Computed values

We ran r²SCAN on Ca$_8$PdSn$_2$ (C2/m) (remark: metallic, and in good metals electrons carry most of the heat) and found that its K/G is 1.66, its compressional wave velocity is 4.08 km s⁻¹, its transverse sound velocity is 2.36 km s⁻¹, its mean sound speed is 2.62 km s⁻¹, its θ$_{Debye}$ is 247 K and its minimum phonon thermal conductivity is 0.49 W/mK. We ran r²SCAN+rVV10 on La$_2$Cl$_5$ (P2$_1$/m) and found that its K/G is 2.04, its compressional wave velocity is 3.81 km s⁻¹, its transverse sound velocity is 2.08 km s⁻¹, its mean sound speed is 2.32 km s⁻¹, its θ$_{Debye}$ is 228 K and its minimum phonon thermal conductivity is 0.48 W/mK. When KAuF$_4$ (I4/mcm) is calculated with r²SCAN, the K/G is 2.55, the compressional wave velocity is 2.88 km s⁻¹, the transverse sound velocity is 1.46 km s⁻¹, the mean sound speed is 1.64 km s⁻¹, the θ$_{Debye}$ is 190 K and the minimum phonon thermal conductivity is 0.49 W/mK. We ran r²SCAN on Sr$_2$Ag$_3$In$_2$ (Cmcm) (remark: metallic, and in good metals electrons carry most of the heat) and found that its K/G is 2.55, its compressional wave velocity is 3.35 km s⁻¹, its transverse sound velocity is 1.70 km s⁻¹, its mean sound speed is 1.91 km s⁻¹, its θ$_{Debye}$ is 190 K and its minimum phonon thermal conductivity is 0.42 W/mK. When Nb$_4$CrSi$_3$ (I4/mcm) is calculated with r²SCAN (remark: metallic, and in good metals electrons carry most of the heat), the K/G is 1.65, the compressional wave velocity is 7.02 km s⁻¹, the transverse sound velocity is 4.06 km s⁻¹, the mean sound speed is 4.51 km s⁻¹, the θ$_{Debye}$ is 540 K and the minimum phonon thermal conductivity is 1.4 W/mK. When C8H15AlN4O8P2 (P-1) is calculated with r²SCAN+rVV10, the K/G is 2.52, the compressional wave velocity is 4.46 km s⁻¹, the transverse sound velocity is 2.27 km s⁻¹, the mean sound speed is 2.55 km s⁻¹, the θ$_{Debye}$ is 358 K and the minimum phonon thermal conductivity is 1.1 W/mK. When SrSc$_4$Pd$_5$ (P4/mmm) is calculated with r²SCAN (remark: metallic, and in good metals electrons carry most of the heat), the K/G is 2.63, the compressional wave velocity is 4.58 km s⁻¹, the transverse sound velocity is 2.30 km s⁻¹, the mean sound speed is 2.58 km s⁻¹, the θ$_{Debye}$ is 287 K and the minimum phonon thermal conductivity is 0.71 W/mK. When Ga8BiAs7 (F-43m) is calculated with r²SCAN, the K/G is 1.54, the compressional wave velocity is 4.70 km s⁻¹, the transverse sound velocity is 2.77 km s⁻¹, the mean sound speed is 3.07 km s⁻¹, the θ$_{Debye}$ is 318 K and the minimum phonon thermal conductivity is 0.69 W/mK. We ran r²SCAN on BaHfP$_2$ (R$\bar{3}$m) (remark: metallic, and in good metals electrons carry most of the heat) and found that its K/G is 1.58, its compressional wave velocity is 4.71 km s⁻¹, its transverse sound velocity is 2.76 km s⁻¹, its mean sound speed is 3.06 km s⁻¹, its θ$_{Debye}$ is 313 K and its minimum phonon thermal conductivity is 0.67 W/mK. We ran r²SCAN on Sr$_2$MgPd$_3$Sn$_4$ (P$\bar{4}$m2) (remark: metallic, and in good metals electrons carry most of the heat) and found that its K/G is 2.95, its compressional wave velocity is 3.84 km s⁻¹, its transverse sound velocity is 1.86 km s⁻¹, its mean sound speed is 2.09 km s⁻¹, its θ$_{Debye}$ is 215 K and its minimum phonon thermal conductivity is 0.50 W/mK. We ran r²SCAN on Mg$_2$MnRh$_3$ (Cmmm) (remark: metallic, and in good metals electrons carry most of the heat) and found that its K/G is 1.86, its compressional wave velocity is 5.53 km s⁻¹, its transverse sound velocity is 3.09 km s⁻¹, its mean sound speed is 3.44 km s⁻¹, its θ$_{Debye}$ is 421 K and its minimum phonon thermal conductivity is 1.1 W/mK. We ran r²SCAN+rVV10 on HgCdTe$_2$ (Cm) and found that its K/G is 3.19, its compressional wave velocity is 2.99 km s⁻¹, its transverse sound velocity is 1.41 km s⁻¹, its mean sound speed is 1.58 km s⁻¹, its θ$_{Debye}$ is 144 K and its minimum phonon thermal conductivity is 0.30 W/mK. We ran r²SCAN on Ni$_5$Zn$_2$Sb (I4/mmm) (remark: metallic, and in good metals electrons carry most of the heat) and found that its K/G is 2.53, its compressional wave velocity is 5.38 km s⁻¹, its transverse sound velocity is 2.74 km s⁻¹, its mean sound speed is 3.07 km s⁻¹, its θ$_{Debye}$ is 398 K and its minimum phonon thermal conductivity is 1.1 W/mK. When Hg2ZnTe3 (Cc) is calculated with r²SCAN+rVV10, the K/G is 2.77, the compressional wave velocity is 3.06 km s⁻¹, the transverse sound velocity is 1.51 km s⁻¹, the mean sound speed is 1.70 km s⁻¹, the θ$_{Debye}$ is 159 K and the minimum phonon thermal conductivity is 0.33 W/mK. We ran r²SCAN on Ca5Ge2P6 (Pbam) and found that its K/G is 1.63, its compressional wave velocity is 5.78 km s⁻¹, its transverse sound velocity is 3.35 km s⁻¹, its mean sound speed is 3.72 km s⁻¹, its θ$_{Debye}$ is 393 K and its minimum phonon thermal conductivity is 0.87 W/mK. When HfZr$_2$Ge$_2$ (P4/mbm) is calculated with r²SCAN (remark: metallic, and in good metals electrons carry most of the heat), the K/G is 1.51, the compressional wave velocity is 5.38 km s⁻¹, the transverse sound velocity is 3.19 km s⁻¹, the mean sound speed is 3.53 km s⁻¹, the θ$_{Debye}$ is 392 K and the minimum phonon thermal conductivity is 0.91 W/mK. When MoCoAs$_2$ (P6$_3$/mmc) is calculated with r²SCAN (remark: metallic, and in good metals electrons carry most of the heat), the K/G is 1.64, the compressional wave velocity is 6.04 km s⁻¹, the transverse sound velocity is 3.51 km s⁻¹, the mean sound speed is 3.89 km s⁻¹, the θ$_{Debye}$ is 471 K and the minimum phonon thermal conductivity is 1.2 W/mK. We ran r²SCAN on Ca$_2$Au$_4$AlSi$_3$ (P$\bar{4}$m2) (remark: metallic, and in good metals electrons carry most of the heat) and found that its K/G is 2.65, its compressional wave velocity is 4.25 km s⁻¹, its transverse sound velocity is 2.13 km s⁻¹, its mean sound speed is 2.39 km s⁻¹, its θ$_{Debye}$ is 266 K and its minimum phonon thermal conductivity is 0.66 W/mK. We ran r²SCAN on ZrPdCuZn (F$\bar{4}$3m) (remark: metallic, and in good metals electrons carry most of the heat) and found that its K/G is 7.30, its compressional wave velocity is 4.43 km s⁻¹, its transverse sound velocity is 1.51 km s⁻¹, its mean sound speed is 1.72 km s⁻¹, its θ$_{Debye}$ is 204 K and its minimum phonon thermal conductivity is 0.66 W/mK. We ran r²SCAN on Y$_2$PtAuAl$_4$ (Amm2) (remark: metallic, and in good metals electrons carry most of the heat) and found that its K/G is 1.60, its compressional wave velocity is 5.12 km s⁻¹, its transverse sound velocity is 2.99 km s⁻¹, its mean sound speed is 3.32 km s⁻¹, its θ$_{Debye}$ is 369 K and its minimum phonon thermal conductivity is 0.86 W/mK. We ran r²SCAN+U+rVV10 on Ti$_3$TeCl$_7$ (P3m1) and found that its K/G is 1.66, its compressional wave velocity is 3.05 km s⁻¹, its transverse sound velocity is 1.76 km s⁻¹, its mean sound speed is 1.96 km s⁻¹, its θ$_{Debye}$ is 198 K and its minimum phonon thermal conductivity is 0.42 W/mK. We ran r²SCAN on Pb$_2$(SeO$_4$)F$_2$ (C2/c) and found that its K/G is 3.66, its compressional wave velocity is 3.48 km s⁻¹, its transverse sound velocity is 1.56 km s⁻¹, its mean sound speed is 1.76 km s⁻¹, its θ$_{Debye}$ is 212 K and its minimum phonon thermal conductivity is 0.60 W/mK. When Zr2V2GeSi (P4mm) is calculated with r²SCAN (remark: metallic, and in good metals electrons carry most of the heat), the K/G is 1.75, the compressional wave velocity is 6.29 km s⁻¹, the transverse sound velocity is 3.58 km s⁻¹, the mean sound speed is 3.98 km s⁻¹, the θ$_{Debye}$ is 464 K and the minimum phonon thermal conductivity is 1.1 W/mK. We ran r²SCAN on Pd$_3$Pt$_4$Al$_2$ (C2/m) (remark: metallic, and in good metals electrons carry most of the heat) and found that its K/G is 4.02, its compressional wave velocity is 4.48 km s⁻¹, its transverse sound velocity is 1.93 km s⁻¹, its mean sound speed is 2.19 km s⁻¹, its θ$_{Debye}$ is 265 K and its minimum phonon thermal conductivity is 0.77 W/mK. We ran r²SCAN on ZrNi$_2$ (Fd$\bar{3}$m) (remark: metallic, and in good metals electrons carry most of the heat) and found that its K/G is 2.22, its compressional wave velocity is 5.87 km s⁻¹, its transverse sound velocity is 3.12 km s⁻¹, its mean sound speed is 3.48 km s⁻¹, its θ$_{Debye}$ is 433 K and its minimum phonon thermal conductivity is 1.2 W/mK. When C$_{24}$H$_{20}$O$_4$PRe (I$\bar{4}$) is calculated with r²SCAN+rVV10, the K/G is 3.39, the compressional wave velocity is 3.19 km s⁻¹, the transverse sound velocity is 1.47 km s⁻¹, the mean sound speed is 1.65 km s⁻¹, the θ$_{Debye}$ is 226 K and the minimum phonon thermal conductivity is 0.72 W/mK. We ran r²SCAN+rVV10 on SrB$_2$Se$_4$ (R$\bar{3}$) and found that its K/G is 2.90, its compressional wave velocity is 3.21 km s⁻¹, its transverse sound velocity is 1.56 km s⁻¹, its mean sound speed is 1.75 km s⁻¹, its θ$_{Debye}$ is 178 K and its minimum phonon thermal conductivity is 0.41 W/mK. We ran r²SCAN on Ti$_4$CrCo$_3$ (P4/mmm) (remark: metallic, and in good metals electrons carry most of the heat) and found that its K/G is 1.71, its compressional wave velocity is 6.47 km s⁻¹, its transverse sound velocity is 3.71 km s⁻¹, its mean sound speed is 4.12 km s⁻¹, its θ$_{Debye}$ is 514 K and its minimum phonon thermal conductivity is 1.4 W/mK. We ran r²SCAN on La$_3$AgAl$_3$Si$_2$ (P$\bar{6}$2m) (remark: metallic, and in good metals electrons carry most of the heat) and found that its K/G is 2.54, its compressional wave velocity is 4.56 km s⁻¹, its transverse sound velocity is 2.32 km s⁻¹, its mean sound speed is 2.59 km s⁻¹, its θ$_{Debye}$ is 272 K and its minimum phonon thermal conductivity is 0.63 W/mK. When Bi$_2$Sb$_2$Te$_3$ (R$\bar{3}$m) is calculated with r²SCAN+rVV10 (remark: metallic, and in good metals electrons carry most of the heat), the K/G is 1.71, the compressional wave velocity is 2.91 km s⁻¹, the transverse sound velocity is 1.67 km s⁻¹, the mean sound speed is 1.85 km s⁻¹, the θ$_{Debye}$ is 171 K and the minimum phonon thermal conductivity is 0.34 W/mK. When ScMg$_5$Pd$_4$ (P4/mmm) is calculated with r²SCAN (remark: metallic, and in good metals electrons carry most of the heat), the K/G is 2.63, the compressional wave velocity is 4.68 km s⁻¹, the transverse sound velocity is 2.35 km s⁻¹, the mean sound speed is 2.63 km s⁻¹, the θ$_{Debye}$ is 304 K and the minimum phonon thermal conductivity is 0.78 W/mK. When HfV$_3$C$_2$As$_2$ (P3m1) is calculated with r²SCAN (remark: metallic, and in good metals electrons carry most of the heat), the K/G is 1.55, the compressional wave velocity is 6.77 km s⁻¹, the transverse sound velocity is 3.99 km s⁻¹, the mean sound speed is 4.42 km s⁻¹, the θ$_{Debye}$ is 564 K and the minimum phonon thermal conductivity is 1.5 W/mK.